crystal & space group & theory & result \\
\hline
FeLiO$_2$ & Pnnm & r²SCAN+U & E$_{hull}$ (compound itself excluded from the hull) 78 meV/atom \\
Na2Ca2N & P-3m1 & optB86b-vdW & E$_{hull}$ (compound itself excluded from the hull) 10 meV/atom; N(E$_F$) 0.37 per eV per atom \\